First-principles data

r2SCAN+rVV10 run on tetragonal Be3P2 (I41/acd) finished: unit cell volume = 2104 Å³, number of formula units Z = 32
DFT (r2SCAN) run on TiAsSe (Immm) finished: unit cell volume (12 atoms) = 216.5 Å³, volume per atom = 18.04 Å³
MACE-MPA-0 (machine-learned potential) run on Ti3Co2Ni (C2/c) finished: unit cell volume (24 atoms) = 324.9 Å³, volume per atom = 13.54 Å³
MACE-MPA-0 (machine-learned potential) run on monoclinic AuZn5 (P21/m) (remark: doubtful) finished: unit cell volume (Z = 2) = 182.9 Å³
hybrid DFT (HSE06) run on orthorhombic AlSe (Immm) finished: unit cell volume = 79.61 Å³, number of atoms in the cell = 4
SCAN+rVV10 run on Cu3Ge (Pm-3m) finished: unit cell volume = 48.53 Å³, number of formula units Z = 1
PBE+U run on orthorhombic Gd2TlSi3 (Fddd) finished: unit cell volume = 2141 Å³, number of atoms in the cell = 96
DFT (PBE) run on orthorhombic Sn2CGe (Pmm2) finished: unit cell volume = 90.18 Å³, number of atoms in the cell = 4
hybrid DFT (HSE06) run on CsAlH2 (Cmcm) finished: unit cell volume (Z = 4) = 384.3 Å³
SevenNet-l3i5+D3(BJ) (machine-learned potential) run on Cs2PbBrI3 (Immm) finished: unit cell volume = 708.5 Å³, number of formula units Z = 2
MACE-MPA-0 (machine-learned potential) run on cubic ZrCu4Cd (F-43m) finished: unit cell volume = 351.9 Å³, number of formula units Z = 4
DFT (r2SCAN) run on Au3Cu (Cmmm) finished: unit cell volume = 128.3 Å³, number of formula units Z = 2